DFT results

PW91 run on LaCrO3 (R-3c) finished: magnetic moment per formula unit = 0.00 μB
r2SCAN+rVV10 run on NiTe2 (Fd-3m) finished: total magnetic moment per formula unit = 0.00 μB
DFT (r2SCAN) run on rhombohedral NpPu6O12 (R-3) finished: magnetic moment = 31.00 μB per formula unit
DFT (r2SCAN) run on TlScO3 (Ibca) finished: magnetic moment = 0.00 μB per formula unit
DFT (r2SCAN) run on orthorhombic Ta3VRu2 (Cmmm) finished: net magnetic moment = 0.00 μB per formula unit
PBE+D4+U run on Pr3GaC (Pm-3m) (remark: another spin order may be lower) finished: total spin moment = 6.37 μB/formula unit
r2SCAN+rVV10 run on 2H-GaSb finished: net magnetic moment = 0.00 μB per formula unit
DFT-PBE run on cubic Ni3CdN (Pm-3m) finished: total spin moment = 0.00 μB/formula unit
hybrid DFT (HSE06) run on VO(SeO3) (P21/c) (remark: the magnetic order is undecided) finished: total magnetic moment = 0.00 μB per formula unit
r2SCAN+U run on orthorhombic U2O2Cl5 (Cmmm) finished: total spin moment per formula unit = 0.00 μB
r2SCAN+U run on Ca2Mn2Si4O11(OH)4·2H2O (C2) finished: net moment = 8.00 μB/formula unit
DFT (r2SCAN) run on Nb4MnRh5 (P4/mmm) finished: total spin moment = 0.00 μB/formula unit
DFT (r2SCAN) run on Co2IrSn (R-3m) (remark: the magnetic order is undecided) finished: total spin moment = 3.86 μB per formula unit
DFT (r2SCAN) run on tetragonal FeB (I4_1/amd) finished: net moment = 2.13 μB/formula unit
r2SCAN+U+rVV10 run on rhombohedral LiMnPO4·6H2O (R3c) (remark: the magnetic order is undecided) finished: net magnetic moment = 5.0 μB/formula unit
DFT (r2SCAN) run on tetragonal Ni4FeS4 (P4mm) finished: magnetic moment = 0.00 μB/formula unit